Simulation summary

We ran DFT-r2SCAN on Sc2ZrC2 [R-3m] and found that its unit-cell volume (hexagonal axes) is 244.0 Å³ and its number of formula units Z is 3.
When orthorhombic BaPdNiAl$_{5}$ [#44] is calculated with BEEF-vdW, the unit cell volume (16 atoms) is 308.8 Å³ and the volume per atom is 19.30 Å³.
We ran HSE12s on tetragonal YNi$_{2}$Ge$_{2}$ [#129] and found that its unit cell volume is 156.6 Å³ and its number of formula units Z is 2.
We ran rev-vdW-DF2 on hexagonal TiMoS$_{4}$ [#187] and found that its unit-cell volume is 109.9 Å³ and its number of formula units Z is 1.
We ran DFT-r2SCAN on tetragonal TaRuAu [#107] and found that its cell volume is 97.98 Å³ and its number of formula units Z is 2.
When orthorhombic Nb$_{2}$O$_{5}$ [#25] is calculated with MACE-MPA-0 (machine-learned potential), the unit cell volume (14 atoms) is 183.9 Å³.
When C6H10N4O4 [P-1] is calculated with r2SCAN+rVV10, the cell volume is 428.2 Å³ and the number of atoms in the cell is 48.
When Hf2TiSiO8 [I-4m2] is calculated with MACE-MPA-0+D3(BJ) (machine-learned potential), the cell volume V (Z = 2) is 277.6 Å³ and the volume per atom is 11.57 Å³.
When hexagonal NbRuCo [#194] is calculated with SevenNet-l3i5 (machine-learned potential), the volume of the conventional unit cell is 84.10 Å³ and the number of formula units Z is 2.
When RbInGeBr6 [P312] is calculated with DFT-PBEsol, the conventional cell volume is 327.9 Å³, the number of atoms in the cell is 9 and the volume per atom is 36.43 Å³.
When K2PbSnF6 [P4/mmm] is calculated with SevenNet-0 (machine-learned potential), the volume of the unit cell is 218.7 Å³, the number of formula units Z is 1 and the volume per atom is 21.87 Å³.
We ran DFT-PBEsol on rhombohedral HfTiC [#160] and found that its volume of the unit cell (hexagonal axes) is 129.3 Å³ and its number of formula units Z is 3.
When tetragonal InGaN$_{2}$ [#115] is calculated with DFT-PBEsol, the cell volume V is 53.26 Å³ and the number of formula units Z is 1.
We ran DFT-HSE06 on orthorhombic CsCuO$_{2}$ [#63] and found that its unit cell volume (16 atoms) is 354.2 Å³.
We ran r2SCAN+D3(BJ) on monoclinic Zr$_{2}$SnPt$_{3}$Se$_{6}$Te$_{6}$ [#8] and found that its volume of the conventional unit cell is 917.5 Å³ and its number of formula units Z is 2.
When orthorhombic In$_{2}$HfO$_{5}$ [#63] is calculated with DFT-PBEsol, the volume of the conventional unit cell (Z = 4) is 456.3 Å³.
We ran DFT-r2SCAN on rhombohedral Fe$_{3}$SnGe [#166] (remark: doubtful) and found that its unit cell volume (hexagonal axes) is 458.4 Å³ and its number of atoms in the cell is 30.
When MnPt2Al [Fm-3m] is calculated with DFT-PBEsol, the unit-cell volume is 230.5 Å³ and the number of atoms in the cell is 16.
When LiF [Fm-3m] is calculated with r2SCAN+D4, the cell volume (8 atoms) is 62.59 Å³.
When rhombohedral TiNb$_{2}$AlC$_{3}$ [#160] is calculated with DFT-r2SCAN, the unit cell volume (hexagonal axes, 21 atoms) is 249.7 Å³ and the volume per atom is 11.89 Å³.
We ran r2SCAN+D3(BJ) on rhombohedral LaZnGeI [#166] and found that its unit cell volume (hexagonal axes, Z = 6) is 695.9 Å³.
When monoclinic Rb$_{2}$Ag$_{2}$ThS$_{4}$ [#12] is calculated with r2SCAN+rVV10, the volume of the conventional unit cell (Z = 2) is 467.1 Å³.
We ran DFT (LDA) on trigonal Au$_{2}$Ga$_{2}$SSe$_{3}$ [#156] and found that its volume of the conventional unit cell is 177.8 Å³ and its number of formula units Z is 1.
When monoclinic CsO$_{3}$ [#14] is calculated with MACE-MPA-0 (machine-learned potential), the volume of the conventional unit cell (16 atoms) is 372.0 Å³.